Crystal; Space group; System; Method; Remark; Result
ZrHf2S6; P-31m, no. 162; -; rMS-RPBEl; -; orientationally averaged effective hole mass (harmonic average) 0.812 m_0
CaRh4As12; Im-3, no. 204; -; r²SCAN; -; "perceptual lightness L* 77; CIELAB a* (+ red, − green) -4; b* value -1; C* 4"
K5AgO2S; P4/mmm, no. 123; point defect Sr_Ag; r²SCAN+rVV10 with HSE06 band edges; -; "E_ZPL (hole capture, initial charge 0) 1.91 eV; structural relaxation energy after a defect of charge 0 captures a hole 0.47 eV; mean phonon energy ħω for hole capture at q = 0 36 meV; Huang–Rhys factor (lower bound) for hole capture in the 0 charge state 13.0; classical hole capture barrier (q = 0) 1.12 eV; peak emission energy Eem for hole capture at charge 0 (if radiative) 1.44 eV"
KCd2GaO4; I-42m, no. 121; -; r²SCAN; -; computed E_gap 1.4 eV
Rb2PbO2; P-1, no. 2; -; r²SCAN+rVV10 shifted to the HSE06 gap; -; "refractive index at 589 nm in a direction 34° from the b axis 2.01; refractive index at 50° from [001] at a wavelength of 589 nm 2.03; index of refraction at 589 nm along a principal axis tilted 28° from a 2.10"
CrMnP2; Pmn21; -; r²SCAN; -; "Js 0.21 T; spin polarisation at the Fermi level 73 %"
Ta2V3P2; C2/m; -; r²SCAN; -; "ε2 at 3 eV excluding the intraband (Drude) term 17; ε2 at 5 eV excluding the intraband (Drude) term 11"
ScSb3Te6; R-3m, no. 166; holes; HSE06+SOC; -; "thermopower S with 1e+18 carriers/cm³ at 600 K 648 uV/K; thermopower S with 1e+19 carriers/cm³ at 600 K 452 uV/K; thermopower S with 1e+20 carriers/cm³ at 600 K 263 uV/K; thermopower S with 1e+21 carriers/cm³ at 600 K 92 uV/K"
Ag2Ti4O9; C2/m, no. 12; point defect Sr_Ag, site 4i at 0.06 0 0.16; r²SCAN with HSE06 band edges; further charges may be stable; "(0/+1) thermodynamic transition level above the valence band edge 2.75 eV; (0/+1) thermodynamic transition level below the conduction band edge 0.43 eV"
Mn4RhS8; C2/m, no. 12; at 600 K; r²SCAN; -; "frequency at 50% cumulative lattice thermal conductivity 63 cm^-1; frequency at 90% cumulative lattice thermal conductivity 120 cm^-1"
Tm(OH)2Cl; P21/m, no. 11; electron transport; r²SCAN+SOC; -; "peak thermoelectric power factor per relaxation time at 300 K 4.4 ×10¹⁰ W/(m K² s); peak thermoelectric power factor per relaxation time at 600 K 12 ×10¹⁰ W/(m K² s); peak thermoelectric power factor per relaxation time at 900 K 22 ×10¹⁰ W/(m K² s)"
CrFeB2(112); Pmc21, no. 26; -; PBEsol; -; surface formation energy 3.2 J/m²